DFT results

## osmium sesquisilicide [Pbcn, #60], H$_\text{i}$ center, at the allowed chemical potentials that minimize its formation energy
r2SCAN with HSE06 band edges results
formation energy for E$_{F}$ in the middle of the band gap: 1.17 eV